Simulation summary

With HSEsol, we obtain for Ba6N2AsP (Fm-3m) (remark: doubtful: it includes the strain energy of another functional's geometry) a Ba3NAs–Ba3NP mixing energy (Pm-3m endmembers as reference) of 0.446 meV/atom.